CrRhF6 in R32 | r²SCAN+U | net magnetic moment 0.0 μB/atom
EuIrSi3 in I4mm | r²SCAN | net magnetic moment 0.0 μB/atom
NaCuSO$_{4}$F in C2/c | r²SCAN | net magnetic moment 0.0 μB/atom
GaLaBaO$_{4}$ in Cmc2$_{1}$ | HSE | net magnetic moment 0.0 μB/atom
ZnDySi in P$\bar{6}$m2 | PBEsol+SOC | net magnetic moment 1.6 μB/atom
Na2MnTe3 in C2/m | r²SCAN+rVV10 | net magnetic moment 0.5 μB/atom
Sn$_{2}$Ca$_{2}$SeS$_{3}$ in I4/mmm | r²SCAN+rVV10 | net magnetic moment 0.0 μB/atom
Ga$_{2}$Ni$_{3}$Nb$_{3}$ in Cmcm | r²SCAN | net magnetic moment 0.0 μB/atom